{"formula": "inverse Heusler GaCoFe2", "xc": "the RPA on formation and cohesion (on r²SCAN's orbitals)", "remark": "from ferromagnetic hcp Co", "RPA formation energy [eV/atom]": -0.199}
{"formula": "Co3CeNa2F12", "sg": "R-3m, rhombohedral", "xc": "r²SCAN+U shifted to the HSE06 gap", "calculated absorption edge offset above E_g [eV]": 0.37, "absorption threshold for vertical transitions at α = 10 μm⁻¹ [eV]": 5.43, "direct absorption coefficient at 589 nm [per μm]": 0.00, "ideal solar cell efficiency η (thickness L = 0.5 μm, direct absorption) [%]": 3.1}
{"formula": "amorphous Si63Ge25Zr12 oxide", "xc": "r²SCAN+rVV10", "remark": "a learned potential made the glass; the cells have voids", "electronic dielectric constant ε_el": 2.46, "static dielectric constant κ": 5.43}
{"formula": "In4MnCaS8", "sg": "R3m, rhombohedral", "xc": "r²SCAN", "elastic tensor component C11 [GPa]": 101, "elastic tensor component C12 [GPa]": 58.1, "elastic tensor component C13 [GPa]": 48.3, "elastic tensor component C33 [GPa]": 92.4, "elastic tensor component C44 [GPa]": 14.1, "elastic tensor component C14 [GPa]": 10.3}
{"formula": "RuTa2P6O21", "sg": "P21/c, monoclinic", "xc": "HSE", "calculated band gap [eV]": 1.30}
{"formula": "(1 -1 2)-oriented Zn12As7Te2 surface", "sg": "P1, triclinic", "xc": "r²SCAN", "E_surf [J/m^2]": 0.44}
{"formula": "Cu3NiY2Ge4", "sg": "P-4m2, tetragonal", "xc": "r²SCAN", "unscreened Drude plasma energy [eV]": 5.02, "minimum unscreened ħω_p over polarizations [eV]": 4.32, "energy of the lowest-lying plasmon [eV]": 15.65, "localized surface plasmon resonance quality factor −ε_1/ε_2 at 633 nm": 0.14, "absorptance averaged over the solar spectrum in the opaque limit [%]": 39, "light transmittance τ_v of a 10 nm layer [%]": 27}
{"formula": "ordered GaI0.8Br0.2", "sg": "I4, tetragonal", "xc": "HSE", "calculated smallest direct band-gap energy E_g,dir [eV]": 1.81, "calculated band-gap energy (incl. SOC) [eV]": 1.76, "calculated minimum direct band gap with spin-orbit coupling [eV]": 1.76}
{"formula": "Cu3Se2O6Cl2", "sg": "C2/m, monoclinic", "xc": "r²SCAN+U+rVV10", "EFG V_zz (Se) [×10²¹ V/m²]": -35.3, "(V_xx − V_yy)/V_zz at the Se site": 0.18, "EFG V_zz (Cl) [×10²¹ V/m²]": 11.7, "(V_xx − V_yy)/V_zz at the Cl site": 0.14, "magnitude of e²qQ/h at the Cl site [MHz]": 23.1, "highest Cl NQR frequency [MHz]": 11.6}
{"formula": "InGa3AlAs2Sb3", "sg": "Cm", "case": "at 1.5 GPa", "xc": "HSE", "lowest zone-center optical phonon frequency (negative if imaginary) [1/cm]": 42.46}
{"formula": "CaF2(111) (Fm-3m) covered by Pd(100) (Fm-3m)", "xc": "r²SCAN+rVV10", "shortest interatomic distance across the interface [Å]": 2.35, "interfacial dipole shift [eV]": 0.83}
{"formula": "IrTiBa", "sg": "P4/nmm, tetragonal", "xc": "r²SCAN", "Ba 5d partial density of states at the Fermi level per eV per Ba atom": 0.87, "Ti 3d partial density of states at the Fermi level per eV per Ti atom": 1.22, "Ir 5d partial density of states at the Fermi level per eV per Ir atom": 0.19}
{"formula": "YLa4As5", "sg": "I4/m, tetragonal", "xc": "r²SCAN+rVV10", "density of electronic states at ε_F [per eV per atom]": 0.034}
{"formula": "SnSc3Se2", "sg": "Immm, orthorhombic", "xc": "r²SCAN", "bulk resistivity times mean free path along the axis where the product is largest [×10⁻¹⁶ Ω m²]": 22.7}
{"formula": "Mn2LaCa2O7", "sg": "I4/mmm, tetragonal", "xc": "HSE", "calculated E_g (one spin channel) [eV]": 4.07}
{"formula": "NiFeYP2", "sg": "I-4m2, tetragonal", "xc": "r²SCAN", "B_0 [GPa]": 142}
{"formula": "Fm-3m TiN(100) on R-3m RbHoS2(10-14)", "xc": "r²SCAN+rVV10 with HSE06 band edges", "remark": "this method failed a lab check: a barrier's change between two metals on one substrate; 4f levels left out", "barrier height Φ_Bn [eV]": 0.519, "barrier height Φ_Bp [eV]": 2.64}
{"formula": "In6NP4As", "sg": "P3m1, trigonal", "xc": "r²SCAN", "cell length a [Å]": 4.097, "unit cell dimension c [Å]": 20.14, "crystal density [g/cm³]": 5.113, "average nearest-neighbor distance ⟨d_NN⟩ [Å]": 2.468}
{"formula": "TaTiSr2O6", "sg": "Fm-3m, cubic", "case": "neutral titanium antisite on the tantalum site, 40-atom supercell", "xc": "LDA", "density of states N(E) averaged over approximately E_F ± 0.4 eV [states/eV per atom]": 0.185}
{"formula": "NpU3Rb4O12", "sg": "Im-3m, cubic", "xc": "r²SCAN+U", "max. atomic-sphere spin moment m_s [Bohr magnetons]": 1.90}
{"formula": "Ag3Tb2RbTe5", "sg": "Cmcm, orthorhombic", "xc": "r²SCAN+rVV10", "Pugh's ductility index (B/G)": 1.90, "longitudinal sound velocity v_L [km/s]": 3.05, "transverse elastic wave velocity v_t [km/s]": 1.69, "average speed of sound [km/s]": 1.89, "θ_D [K]": 180, "minimum lattice thermal conductivity [W m⁻¹ K⁻¹]": 0.37}
{"formula": "AlFe2V", "sg": "Fm-3m, cubic", "case": "+1% (001) biaxial strain", "xc": "LDA", "remark": "without LO-TO splitting", "ω_max(Γ) [1/cm]": 393}
{"formula": "CrTeS", "sg": "R-3m, rhombohedral", "xc": "HSE", "calculated band gap [eV]": 0.00}
{"formula": "Al5Co", "sg": "P-3m1, trigonal", "xc": "GGA-PBEsol", "net spin moment [μ_B/atom]": 0.09}